Simulation summary

| formula | symmetry | case | theory | remark | mean electron mass [electron masses] |
|---|---|---|---|---|---|
| Li3YTe3 | R-3, No. 148 | - | r2SCAN+rVV10 | - | 1.10 |
| SrGe2I6 | C2/m, No. 12 | +2% isotropic strain within the (001) plane | rev-vdW-DF2 | - | 0.50 |
| K3PmEr2Te6 | C2/m, No. 12 | - | r2SCAN+rVV10 | - | 0.48 |
| USe2Cl2 | C2/m, No. 12 | - | r2SCAN+rVV10 | - | 13.00 |
| TlCaVBr6 | C2/c, No. 15 | - | r2SCAN+U+rVV10 | - | 3.30 |
| PbB5O7F3 | Cmc2_1, No. 36 | - | r2SCAN meta-GGA | - | 3.30 |
| K3Ca(AsO4)2 | C2/m, No. 12 | - | r2SCAN meta-GGA | - | 4.50 |
| SrPbTi2O6 | Amm2 | - | r2SCAN meta-GGA | - | 0.90 |
| Li2Al2Se3Te | C2, No. 5 | - | DFT-LDA | - | 0.36 |
| Ca3UN4 | P2/c, No. 13 | - | r2SCAN meta-GGA | - | 4.20 |
| Be2GeSiAs4 | I-4 | - | r2SCAN meta-GGA | - | 0.34 |
| Hf4ZrSe10 | - | sheet, +0.75% biaxial strain in its plane | r2SCAN meta-GGA | doubtful: the result may have an error that comes from the set-up or the analysis | 0.40 |
| C10H2I2O2S2 | P2_1/c, No. 14 | - | HSE06+D3(BJ) | - | 2.44 |
| Pr4O3Br4 | Pmm2, No. 25 | - | r2SCAN meta-GGA | - | 1.10 |
| Cs2KHS2O8 | C2/m, No. 12 | in the unit cell of Cs2KHSe2O8 | HSE06 hybrid DFT | - | 0.51 |
| KMgNpTe3 | P2_1/m, No. 11 | - | r2SCAN+rVV10 | - | 1.30 |